When Sb2O2Te (I4/mmm, No. 139) is calculated with SCAN+rVV10, the unit cell volume (Z = 2) is 183.4 Å³.
When BaHOBr (P63mc, No. 186) is calculated with SG4, the volume of the unit cell is 184.2 Å³, the number of atoms in the cell is 8 and the volume per atom is 23.02 Å³.